According to r2SCAN, the CuPb/a-Al₂O₃ interface (remark: a learned potential made the glass) has a work function Φ of the detached electrode of 3.939 eV and an unrelaxed work of separation of 0.217 J/m².
At the vdW-DF2 level, Si₃H₁₂GaN (R3m, No. 160) shows a K0 of 9 GPa.
According to r2SCAN+rVV10, BaLaAlS₄ (P2₁/m, No. 11) has an E_form of -2.14 eV per atom.
According to r2SCAN+rVV10, PdPtNi₂GeSi (P4mm, No. 99) (-1.6% uniaxial deformation along [110]) has a density of states within about 0.2 eV of the Fermi energy of 0.168 states/eV per atom, an energy relative to the unstrained structure of 2.654 meV per atom and a σ (uniaxial, tension positive) of -4.194 GPa.
At the MACE-MPA-0 (machine-learned potential) level, MnCu₄ZnInGa (P4mm, No. 99) (SL with (m, n) = (2, 2)) (remark: doubtful: it relaxed to a cell whose proportions differ from the given one's by over 8%) shows a V/N of 14.2 A^3/atom.
At the r2SCAN level, BaCaLa₂O₅ (Immm, No. 71) (remark: doubtful) shows a hole conductivity effective mass (directional harmonic mean) of 1.013 mₑ.
According to r2SCAN, TaNi₆Sn (P4/mmm, No. 123) has a ħω_p (intraband, unscreened) of 2.49 eV, a lowest unscreened intraband plasma energy over electric-field directions of 2.25 eV, a lowest plasmon energy of 16.84 eV, a plasmonic FOM (−Re ε/Im ε) at 633 nm of 0.13, a solar absorptance αs (opaque) of 38 % and a daylight transmittance of a 10 nm film of 18 %.
At the PET-OMat-S (machine-learned potential) level, CoAg2Sn4 (C2/m) (remark: without LO-TO splitting) shows a highest optical phonon frequency at Γ of 225 1/cm.
According to r2SCAN+rVV10, GeSb (P-3m1, No. 164) has a bandgap calculated with spin–orbit coupling (SOC) of 0.00 eV.
At the the study of adsorption in HSE06 (starting from r2SCAN's structures) level, the kagome-staircase Mn₃V₂O₈(110) surface shows a H adsorption energy (HSE06) of -0.38 eV.
According to r2SCAN, MgZn2-type ThTc₂ has a percentage change in lattice constant a for a volume change of 1% of 0.26 and a linear strain along c (%) per 1% increase in volume of 0.48.
According to r2SCAN, CrRu₂ZnGa (P4/mmm, No. 123) (SL with (m, n) = (1, 1)) has a magnetic moment per atom of 0.28 Bohr magnetons per atom.